Computed values

DFT-r2SCAN predicts that the (211) facet of ErZrRuIr (F$\bar{4}$3m, no. 216) has a surface energy per unit area of 2.1 J/m^2.
DFT-PBEsol gives the (11$\bar{2}$0) facet of β-Nb$_{2}$C (10.8 Å thick) a surface energy per unit area of 3.5 J/m^2.
DFT-r2SCAN predicts that the (110) facet of LiLa$_{4}$CuO$_{8}$ (Cmmm, no. 65) (terminated by half a plane of Li over La) has a surface energy per unit area of 1.0 J/m^2.
DFT-r2SCAN predicts that the (101) facet of ScPd$_{5}$Sn (P4/mmm, no. 123) has a surface energy per unit area of 1.6 J/m^2.
MS2 gives the (001) facet of CsZnI$_{3}$ (C2/m, no. 12) (12.3 Å thick) (remark: doubtful: it includes the strain energy of another functional's geometry) a surface energy per unit area of 0.0 J/m^2.
DFT-r2SCAN gives the (210) facet of AgSbTe (Pnma, no. 62) a surface energy per unit area of 0.3 J/m^2.
DFT-r2SCAN gives the (01$\bar{1}$8) facet of YBiSe$_{3}$ (R3m, no. 160) a surface energy per unit area of 0.4 J/m^2.
DFT-r2SCAN gives the (01$\bar{1}$2) facet of alpha-GaPO$_{4}$ (P3$_{1}$21, no. 152) (terminated by O over O) a surface energy per unit area of 0.8 J/m^2.
MACE-MPA-0 (machine-learned potential) gives the (100) surface of Ba2CdBi2 (Cmc21) (5.0 Å film) a surface energy per unit area of 0.5 J/m^2.
DFT-r2SCAN gives the (11-20) surface of Ba4SrCa8 (R-3m) (ending in Ba4SrCa8 over Ba4SrCa8) a surface energy per unit area of 0.4 J/m^2.
DFT-r2SCAN predicts that the (20-1) surface of Mg16ZrTi7O32 (C2) has a surface energy per unit area of 1.6 J/m^2.
r2SCAN+rVV10 predicts that the (0001) facet of InSb$_{2}$Te$_{4}$ (R$\bar{3}$m, no. 166) has a surface energy per unit area of 0.2 J/m^2.
DFT-r2SCAN gives the (101) surface of K3BAs2 (P42/mnm) (remark: perhaps lowered by a distortion) a surface energy per unit area of 0.2 J/m^2.
DFT-r2SCAN gives the (0001) facet of MgHfO$_{3}$ (R$\bar{3}$, no. 148) a surface energy per unit area of 1.1 J/m^2.
DFT-r2SCAN gives the (331) facet of Rh$_{2}$Ge (Fm$\bar{3}$m, no. 225) a surface energy per unit area of 1.8 J/m^2.
DFT-PBEsol predicts that the (001) facet of Y$_{5}$Ir$_{2}$ (C2/c, no. 15) (3.5 Å thick) has a surface energy per unit area of 1.2 J/m^2.